Compound  Space group  Method  Remark  Result
rhombohedral Cl1 H1 I1 Pm1  R3m  HSE  4f levels left out  calculated smallest direct gap 4.43 eV; calculated E_g (with SOC) 4.04 eV; calculated min. direct gap (incl. SOC) 4.14 eV
MgZnS2  Pna21  HSEsol  -  calculated smallest direct gap 3.94 eV; theoretical density 3.07 g/cc; decomposition energy (negative if stable) 36 meV/atom
Ba2CaOsO6  Fm-3m  HSE  -  calculated smallest direct gap 1.19 eV
monoclinic Ni1 O4 Te1  P2/m  HSE  -  calculated smallest direct gap 2.60 eV; calculated E_g (with SOC) 2.60 eV
RbAgZrSeS2  P21/m  HSE  -  calculated smallest direct gap 1.18 eV; calculated E_g (with SOC) 1.08 eV
orthorhombic Cu1 Fr1 Te3 Th1  Cmcm  r²SCAN+rVV10  -  calculated smallest direct gap 1.39 eV; calculated E_g (with SOC) 1.23 eV; calculated min. direct gap (incl. SOC) 1.31 eV
Li8NpS6  R-3  HSE  -  calculated smallest direct gap 3.03 eV
orthorhombic Cl1 H2 Li1  Amm2  HSE  -  calculated smallest direct gap 7.86 eV; calculated E_g (with SOC) 7.79 eV